Calculations on TaMn3Pt12 (P4/mmm) with r2SCAN yield an energy above hull of 11 meV/atom, a cohesive energy of 5.96 eV/atom, a states at Fermi level of 0.64 per eV per atom, an unenhanced Sommerfeld coefficient of 24.2 mJ/(mol K²), a density of 18.42 g/cm³ and a formation energy with spin-orbit coupling of -0.572 eV/atom.

Calculations on Ti4WIr (P-3m1) with r2SCAN yield an energy above hull of 56 meV/atom, a cohesive energy of 6.01 eV/atom, a states at Fermi level of 1.09 per eV per atom, an unenhanced Sommerfeld coefficient of 15.42 mJ/(mol K²), a density of 9.99 g/cm³ and a formation energy with spin-orbit coupling of -0.367 eV/atom.

Calculations on CrNiRh4Ga2 (P4/mmm) with r2SCAN yield an energy above hull of 2 meV/atom, a cohesive energy of 4.90 eV/atom, a states at Fermi level of 0.63 per eV per atom, an unenhanced Sommerfeld coefficient of 11.92 mJ/(mol K²) and a density of 10.35 g/cm³.

With r2SCAN, we obtain for CaYMg30O32 (P4/mmm) an energy above hull of 73 meV/atom, a cohesive energy of 5.24 eV/atom, a states at Fermi level of 0.03 per eV per atom, an unenhanced Sommerfeld coefficient of 3.8 mJ/(mol K²) and a density of 3.63 g/cm³.